DFT results

Q: What does r2SCAN give for HgO [Pm-3m]?
A: The theoretical density is 13.60 g cm⁻³, the E_hull (compound itself excluded from the hull) is 487 meV atom⁻¹, the energy of cohesion is 1.57 eV per atom and the total DOS at the Fermi energy is 0.27 per eV per atom.
Experiment gives HgO (Pnma) a cohesive energy of 401.32 kJ/mol (298 K). Experiment gives HgO (montroydite, Pnma) a density of 11.23 g/cm³ (specific gravity).

Task: estimate the r2SCAN+U result for monoclinic VP2O7 [P2_1, #4].
Answer: theoretical density 2.97 g cm⁻³ and E_hull (compound itself excluded from the hull) -10 meV atom⁻¹